IrRh5As3(031) surface [Imm2, orthorhombic]
functional: the study of adsorption in BEEF-vdW (on RPBE's structures)
BEEF-vdW ensemble uncertainty in the H adsorption energy: 0.12 eV
BEEF-vdW ensemble uncertainty in the S adsorption energy: 0.17 eV
BEEF-vdW ensemble standard deviation of E_ads(H) − E_ads(S): 0.10 eV